compound; space group; case; method; remark; cleavage energy [J/m²]
Sb2Se2Te; R-3m; sheet, 1 layer; PBE+D4; -; 0.41
3R-MoSSe; R3m; sheet, 4L; LDA; -; 0.39
gamma-gallium selenide; -; sheet, 3L; LDA; -; 0.15
3R-niobium diselenide; -; sheet, 2L; PBE+D3(BJ); -; 0.63
HfSSe; P3m1; sheet, 5L; PET-OMAD-S+D3(BJ) (machine-learned potential); -; 0.72
2H-SnS2; P-3m1; sheet, 2 layers; PBE+D3(BJ); -; 0.34
SnMgO2; Aem2; sheet, 1 layer; LDA; -; 0.38
BiInSb2Te6; Cm; sheet, 2 layers; PBE+D3(BJ); -; 0.47
SnSSe; Cm; sheet, 1-layer; PBE+D3(BJ); -; 0.34
InGaSSe; R3m; sheet, 4L; MACE-MPA-0+D3(BJ) (machine-learned potential); -; 0.34
3R-molybdenum disulfide; R3m; sheet, 4L; LDA; -; 0.21
α-tin selenide; -; sheet, 1-layer; rev-vdW-DF2; doubtful; 0.49